First-principles data

Rb3Ce3PuS8 [R-3m, rhombohedral] was studied in r2SCAN+rVV10, where its plasma frequency ωp equals 0.20 eV, its root-mean-square Fermi velocity equals 0.18 ×10⁵ m/s, its bulk resistivity × electron mean free path equals 255 ×10⁻¹⁶ Ω m², its lowest Drude plasma frequency equals 0.02 eV, its max. plasma freq. equals 0.24 eV and its resistivity scaling figure of merit ρλ for the best axis equals 171 ×10⁻¹⁶ Ω m².
Within r²SCAN, Ca2PdAu3Al4 [P-4m2, tetragonal] is found to have a theoretical band gap with SOC of 0.00 eV.
Mg2CrTi3S8 [R-3m, rhombohedral] was studied in r²SCAN (remark: has imaginary modes), where its lowest phonon frequency ω_min (imaginary shown as negative) equals -263 cm-1 and its phonon cutoff frequency equals 397 cm-1.
La2Rh2Sb [P4/mbm, tetragonal] was studied in r²SCAN, where its optical dielectric constant (real part, 633 nm) equals 1.1 and its absorptive part ε2 of the complex permittivity for 633 nm light equals 21.
GaAl3As4 [P-43m] was studied in r2SCAN+rVV10, where its shear modulus equals 45 GPa and its modulus of elasticity equals 113 GPa.
HfZrTi2O8 [Cm, monoclinic] (biaxially strained by -0.8% in the (001) plane) was studied in PBEsol, where its strain energy per atom equals 1.377 meV atom⁻¹ and its mean in-plane stress (negative in compression) equals -1.956 GPa.
YTe [P-6m2, hexagonal] was studied in r2SCAN+rVV10, where its shortest Y–Te distance equals 3.11 Å.
NaMg2AlF8 [Cmmm, orthorhombic] was studied in r2SCAN + SOC, where its valence-band spin splitting equals 0.00 meV, its α (VB spin splitting) equals 0.00 eV Å, its spin splitting ΔCB equals 0.00 meV and its conduction band spin splitting parameter αc equals 0.00 eV Å.
Within r²SCAN, the (100) surface plane of Zr5Si2Sb2 [Cmce, orthorhombic] is found to have a work function φ of 4.63 eV.
Within r2SCAN + SOC, Sr2Mg2P3 [C2/m, monoclinic] (remark: The undoped crystal's own electrons and holes change the coefficient by 10 μV/K or more up to 10¹⁹ per cm³ at 900 K, and the second set's often at heavier doping and lower temperature too. Those values hang on the gap, and on giving electrons and holes the same relaxation time. r2SCAN usually makes a gap too narrow. HSE06 gives these bands a gap of 1.10 eV) is found to have an intrinsic thermopower at 600 K with a scattering rate proportional to the density of states of -123 uV/K and an intrinsic thermopower at 900 K with a scattering rate proportional to the density of states of -54 uV/K.
Within PBEsol+DMFT, BaSrCaFeO6 [F-43m] is found to have a largest long-lived d-shell local moment in the paramagnetic state of 2.643 Bohr magnetons and a largest instantaneous d-electron local moment of 2.957 Bohr magnetons.
V7Co [I4/mmm, tetragonal] was studied in r²SCAN, where its CIELAB lightness L* equals 82, its CIELAB a* equals 3, its CIE 1976 b* coordinate equals 7 and its C* (CIELAB color) equals 7.
CaZr2TeO8 [Cmmm, orthorhombic] was studied in r²SCAN, where its phonon cutoff frequency equals 812 cm-1, its highest zone-centre LO frequency equals 812 cm-1, its average phonon frequency equals 372 cm-1, its θD (from mean phonon frequency) equals 714 K, its width of the largest phonon bandgap equals 0 cm-1 and its zero-point vibrational energy equals 69.2 meV atom⁻¹.
NaGaSi2O6 [C2/c, monoclinic] (at 600 kelvin) was studied in r²SCAN, where its lattice thermal conductivity (kL) equals 3.7 W/m-K, its isotopically pure lattice thermal conductivity equals 3.8 W/m-K, its lattice thermal conductivity at a grain size of 100 nm equals 3.2 W/m-K, its lattice heat diffusivity equals 1.1 mm²/s, its heat capacity at constant volume (Cv) equals 3.46 MJ/(m³ K) and its heat-capacity-weighted anharmonic phonon linewidth as a percentage of frequency equals 3.6.
LiCa2Rh3 [R-3m] was studied in r²SCAN, where its dip position in the reflection spectrum equals 620 nm and its reflectivity at the dip equals 58 %.
Within r²SCAN, Cu2ZnGe5P8 [C2, monoclinic] is found to have an E_f of -0.17 eV per atom.
BiRh3S6 [Pc] was studied in r2SCAN+rVV10, where its mass per unit volume equals 6.33 g/cm^3, its decomposition energy ΔEd (compound minus competing phases) equals 40 meV atom⁻¹ and its cohesive energy per atom equals 4.41 eV per atom.
Within a dielectric-dependent hybrid + SOC, La0.5Bi0.5InO3/Ba0.5Sr0.5HfO3 on Ba0.5Sr0.5HfO3(001) (remark: this method failed a lab check: barrier for electrons) is found to have a conduction band step from La0.5Bi0.5InO3 to Ba0.5Sr0.5HfO3 of 0.929 eV.
Rb2KGaAs2 [Ibam, orthorhombic] was studied in r2SCAN+rVV10, where its E_f equals -0.59 eV per atom.
Within r²SCAN, AlSiP [P3m1, trigonal] is found to have an in-plane (ab) hole effective mass of 0.37 m_0 and a c-axis hole effective mass of 3.9 m_0.
Hf4ZnInN2 [P-6m2, hexagonal] was studied in PBEsol, where its lowest zone-centre optic mode frequency (negative when imaginary) equals 50.32 cm-1, its basal-plane resistivity due to electron-phonon scattering at room temperature equals 39.81 uOhm cm, its ρc (phonon-limited, 300 K) equals 64.46 uOhm cm, its e-ph coupling constant equals 0.393 and its electron mean free path at room temperature equals 6.087 nm.
C8H4Br6 [C2/c] was studied in r2SCAN + SOC, where its valence-band spin splitting equals 0.00 meV, its α (VB spin splitting) equals 0.00 eV Å, its spin splitting ΔCB equals 0.00 meV and its conduction band spin splitting parameter αc equals 0.00 eV Å.
CaPt2GaPb [P4/nmm, tetragonal] (biaxially strained by -1.6% in the (001) plane) was studied in LAK, where its DOS near EF (about ±0.2 eV) equals 0.445 states/eV per atom.
Ni (001) bonded to PbWO4 (101) (scheelite type) was studied in r2SCAN+rVV10 with HSE06 band edges, where its Schottky barrier to the conduction band equals 1.78 eV.
Within r²SCAN, ErPdZn [P-62m] is found to have a mean Bader effective charge QB of Er of 1.59 e, a mean Bader effective charge QB of Pd of -1.40 e and a mean Bader effective charge QB of Zn of -0.19 e.
Electrons in Pd3Bi2S2 [C2/m, monoclinic] was studied in HSE06 + SOC, where its Seebeck coefficient at room temperature and a carrier concentration of 1e+18 cm⁻³ equals -5 uV/K, its Seebeck coefficient at room temperature and a carrier concentration of 1e+19 cm⁻³ equals -5 uV/K, its Seebeck coefficient at room temperature and a carrier concentration of 1e+20 cm⁻³ equals -5 uV/K and its Seebeck coefficient at room temperature and a carrier concentration of 1e+21 cm⁻³ equals -2 uV/K.
Within HSE06 + SOC, CuNbO3 [P21/c, monoclinic] is found to have an intrinsic Seebeck coefficient along the direction of highest electrical conductivity at 900 K of -518 uV/K, a Seebeck coefficient α without doping (second most conductive axis, T = 900 K) of -908 uV/K and a Seebeck coefficient S of the undoped material at 900 K along the principal axis of lowest conductivity of -864 uV/K.
MgZn5O6 [P-3m1] was studied in HSEsol, where its V/N equals 9.5 Å³ per atom.
Within PBEsol, MgZrS2 [P63/mmc, hexagonal] (with the lattice vectors of MgZrSe2) is found to have an incompressibility of 56 GPa.
Cu (111) deposited on Cr (100), lattice match 2 was studied in r2SCAN+rVV10, where its W_sep equals 2.94 J/m2, its minimum distance across the interface d_min equals 2.41 Å and its work function of Cu minus that of Cr equals 1.20 eV.
In (101) deposited on LaCu2 (10-11) was studied in r2SCAN+rVV10, where its W_sep equals 1.96 J/m2, its minimum distance across the interface d_min equals 2.63 Å and its work function of In minus that of LaCu2 equals 0.87 eV.
MgCdSi2As4 [I-4, tetragonal] was studied in AMSET without the carriers' screening of phonons (r2SCAN's bands fitted to HSE06's, with spin-orbit coupling), where its AMSET-calculated hole mobility μh at 600 K equals 53 cm²/Vs, its maximum p-type power factor at 600 K from AMSET equals 24.0 μW/(cm K²), its AMSET thermopower at 600 K for 10¹⁹ cm⁻³ hole doping equals 376 uV/K, its dimensionless figure of merit at 600 K, optimized over hole concentration, for an assumed phonon thermal conductivity equals 0.73, its hole drift mobility along the second-best axis at T = 600 K from AMSET equals 48 cm²/Vs and its intrinsic hole–polar-phonon scattering rate at 600 K equals 53.5 per ps.